First-principles data

Q: What does r2SCAN give for CaMg₂Pt₂ (P4/mbm)?
A: The ΔHf is -0.8 eV/atom.

Task: estimate the r2SCAN result for SrCaTi₂O₆ (Pmc2₁).
Answer: electric field gradient Vzz at Sr -4.30 ×10²¹ V/m², EFG asymmetry (Sr) 0.80, Sr quadrupolar coupling constant CQ (absolute value) 31.7 MHz, highest ν_NQR(Sr) 5.00 MHz, electric field gradient Vzz at Ca -1.30 ×10²¹ V/m² and EFG asymmetry (Ca) 0.28

Task: estimate the HSE12 result for the (100) face of In₂AlAs₃ (C2) (6.3 Å film).
Answer: computed VBM–CBM gap 1.1 eV

Q: What does r2SCAN give for HfTi₃Sb₂As₂ (P3m1)?
A: The density of states at the Fermi level is 0.38 per eV per atom.

Task: estimate the r²SCAN+rVV10 result for molybdenum phosphide (10-10) [P-6m2] deposited on diniobium carbide (100) [Pnma].
Answer: work of separation (WoS) 3.61 J/m^2, minimum interfacial distance 2.45 Å and work function difference (MoP minus Nb₂C) 1.95 eV

Task: estimate the r²SCAN+rVV10 result for CsPdTe (C2/m) (at 300 K) (remark: metallic, and in good metals electrons carry most of the heat; the lattice part leaves out scattering by electrons, so may be too high).
Answer: lattice contribution to the thermal conductivity parallel to a 0.49 W/mK, lattice thermal conductivity κl in the b direction 1.5 W/mK and lattice thermal conductivity along the c axis 0.48 W/mK

Q: What does MACE-MPA-0 (machine-learned potential) give for Sr₆SnSiO₂ (P4/mmm) (2 + 2 superlattice)?
A: The cell volume per atom is 27 A^3/atom.

Task: estimate the r2SCAN result for Y₆GaAl₅ (Cmmm).
Answer: ρλ along the worst axis 23.6 ×10⁻¹⁶ Ω m²

Task: estimate the HSE06 result for Cs₃Ti₂Cl₉ (P6₃/mmc).
Answer: largest sphere-integrated Ti moment magnitude 0.79 Bohr magnetons

Task: estimate the r²SCAN+rVV10 result for Ta5WTi4 (P4/mmm) (at 3 GPa).
Answer: mean density of states in a window of roughly ±0.2 eV centred on EF 1.664 states/eV per atom

Task: estimate the r²SCAN shifted to the HSE06 gap result for Tl2PdCr2S6 (C2/m).
Answer: computed optical absorption onset relative to Eg 0.19 eV, optical absorption edge at 10 μm⁻¹ (direct transitions only) 1.38 eV, direct optical absorption coefficient α at λ = 589 nm 29 per μm and ideal solar cell efficiency for a 0.5 μm thick absorber with direct absorption only 24.8 %

Q: What does rigid-ion Morse (force field) give for MgMn₂O₃ (C2/m) (remark: doubtful)?
A: The cell volume per atom is 10 A^3/atom.

Q: What does r²SCAN+rVV10 with HSE06 band edges give for the indium niobate (010) [P2/c]/sodium bifluoride (01-12) [R-3m] interface?
A: The valence band step from NaHF₂ to InNbO₄ is 2.73 eV and the conduction band step from NaHF₂ to InNbO₄ is -1.82 eV.

Q: What does HSE06 give for Li₂MgMnBr₆ (R3)?
A: The computed VBM–CBM gap is 4.8 eV.

Task: estimate the r²SCAN+U result for SrLaNiO₄ (Cmcm) (at 300 K).
Answer: 50% thermal conductivity accumulation frequency 74 cm^-1 and 90% thermal conductivity accumulation frequency 494 cm^-1

Q: What does r2SCAN give for MnNiRuGa (F-43m)?
A: The 11 component of the elastic stiffness tensor in Voigt notation is 273 GPa, the 12 component of the elastic stiffness tensor in Voigt notation is 154 GPa and the 44 component of the elastic stiffness tensor in Voigt notation is 121 GPa.

Task: estimate the r2SCAN result for Pb₂ZrGeO₆ (R3m).
Answer: shear modulus 64 GPa and Young's modulus 169 GPa

Q: What does HSE06 give for an yttrium-for-magnesium substitution in rutile MgF₂ (remark: further charges may be stable)?
A: The emission FWHM at 300 K for hole capture in charge state 0 is 0.76 eV.

Q: What does r²SCAN + spin-orbit coupling give for positive charge carriers (holes) in ordered Ga₀.₂₅Al₀.₇₅N (Pm)?
A: The Seebeck coefficient S at T = 900 K and doping concentration 1e+18 cm⁻³ is 808 μV/K, the Seebeck coefficient S at T = 900 K and doping concentration 1e+19 cm⁻³ is 610 μV/K, the Seebeck coefficient S at T = 900 K and doping concentration 1e+20 cm⁻³ is 413 μV/K and the Seebeck coefficient S at T = 900 K and doping concentration 1e+21 cm⁻³ is 223 μV/K.

Q: What does r2SCAN give for the (In_Rh + Rh_In) defect complex in La₃RhIn₅ (P-62m) (charge: 0)?
A: The site-exchange energy for two neighboring atoms is 0.60 eV.

Q: What does r²SCAN+rVV10 give for C₁₇H₁₅BrOS (P2₁)?
A: The electric field gradient Vzz at O is 14.5 ×10²¹ V/m², the EFG asymmetry (O) is 0.35, the O quadrupolar coupling constant CQ (absolute value) is 8.95 MHz, the highest ν_NQR(O) is 2.62 MHz, the electric field gradient Vzz at S is -27.7 ×10²¹ V/m² and the EFG asymmetry (S) is 0.62.

Q: What does r²SCAN+rVV10 give for HgNiSe2 (C2/m)?
A: The magnetization M is 0.0 μB/atom.

Task: estimate the r2SCAN result for ordered Ba₀.₇₅Sr₀.₂₅Pt₂ (R3m).
Answer: cell volume per atom 21 A^3/atom

Task: estimate the PBEsol result for Co₄Pt₃ (I4/mmm).
Answer: electrical resistivity along the a axis at 300 K 4.6 micro-ohm cm and ρc(300 K) 6.2 micro-ohm cm